First-principles data

Sc4InC2Sb (P-6m2, hexagonal) by r²SCAN => calculated energy gap including spin-orbit interaction 0.00 eV
MgZnY4O8 (F-43m) by r²SCAN => electron effective mass m* 0.44 m_e
Fr5ClF4 (C2/m, monoclinic) by r2SCAN+rVV10 => distance to the convex hull 34 meV per atom, mass per unit volume 6.57 g/cm^3, heat of formation with spin-orbit effects included -2.686 eV/atom
CaAgBi (P63mc, hexagonal) by HSE06 (remark: without spin-orbit coupling) => calculated bandgap energy 0.13 eV